## ordered Ga0.75Al0.25As [P-4m2, No. 115], germanium incorporated on the arsenic sublattice (next to 2 Al and 2 Ga), 1/16 substitution
PET-MAD-S 1.6+D3(BJ) (machine-learned potential) results
substitution energy: 1.6 eV

## Ga2Au2ZrSc [P-6m2, No. 187]
DFT (r2SCAN) results
elastic constant (C11): 228 GPa
elastic constant (C12): 99.9 GPa
elastic constant (C13): 92.2 GPa
elastic constant (C33): 129 GPa
elastic constant (C44): 60.6 GPa

## Bi2NdO4I [P4/mmm, No. 123], oxygen on the iodine site
r2SCAN with HSE06 band edges results
remark: 4f levels left out
transition level above valence band (+1/-1): 0.88 eV
transition level below conduction band (+1/-1): 1.17 eV

## MgSO4 [I41/amd]
r2SCAN+U, scaled to measurement results
energy of Mn²⁺'s emission from r2SCAN+U: 2.57 eV

## AlFe3Ho2 [R-3m, No. 166]
DFT (r2SCAN) results
bulk modulus: 88 GPa

## RbBSe3 [P21/c, No. 14], boron vacancy
r2SCAN+rVV10 with HSE06 band edges results
remark: further charges may be stable
emission width at 300 K (electron capture at charge 0): 0.42 eV

## cubic trihafnium tetranitride, interstitial lithium atom
r2SCAN with HSE06 band edges results
transition level above valence band (+1/0): 1.94 eV
transition level below conduction band (+1/0): 0.00 eV

## LuFrO2 [P63/mmc, No. 194]
PET-MAD-S 1.6 (machine-learned potential) results
remark: without LO-TO splitting
top optical phonon: 500 cm⁻¹

## hafnium disulphide (HfS2) [R-3m, No. 166], niobium incorporated on the hafnium sublattice
r2SCAN+rVV10 with HSE06 band edges results
transition level above valence band (+1/0): 1.06 eV
transition level below conduction band (+1/0): 0.72 eV

## YBi15O24 [Pm]
HSE06 with spin-orbit coupling where it matters, over all directions results
mean electron mass: 0.38 electron masses

## Cu3Se2Cl [Cc, No. 9]
DFT (r2SCAN) results
plasma frequency: 2.60 eV
rms Fermi velocity: 2.87 ×10⁵ m/s
resistivity times mean free path: 22.6 ×10⁻¹⁶ Ω m²
lowest plasma frequency: 2.43 eV
highest plasma frequency: 2.75 eV
resistivity times mean free path along best axis: 20.7 ×10⁻¹⁶ Ω m²

## Sn4Ir4La3 [I-43m, No. 217]
DFT (r2SCAN) results
remark: metallic, and in good metals electrons carry most of the heat
bulk over shear modulus: 3.60
longitudinal sound speed: 4.01 km/s
transverse sound speed: 1.81 km/s
mean sound speed: 2.04 km/s
Debye temperature: 211 K
minimum lattice thermal conductivity: 0.51 W/(m K)

## GaLaC [C2/m, No. 12]
DFT (r2SCAN) results
electrons per atom (filled shells, Ga 4p): 2.2
band centre from the Fermi level (filled shells, Ga 4p): -2.51 eV
electrons per atom (filled shells, C 2p): 2.9
band centre from the Fermi level (filled shells, C 2p): -4.42 eV

## Al2InP3 [Cc, No. 9], cobalt incorporated on the indium sublattice
r2SCAN with HSE06 band edges results
unpaired electrons (charge +1): 1
unpaired electrons (charge 0): 2
unpaired electrons (charge -1): 3

## AlCdSbSe [R3m, No. 160]
DFT (LDA) results
lowest optical phonon at the zone centre (negative if imaginary): 42.30 cm⁻¹

## Cu3VTe2S2 [Cmm2]
DFT (r2SCAN) results
bulk over shear modulus: 1.67
longitudinal sound speed: 3.78 km/s
transverse sound speed: 2.18 km/s
mean sound speed: 2.42 km/s
Debye temperature: 256 K
minimum lattice thermal conductivity: 0.57 W/(m K)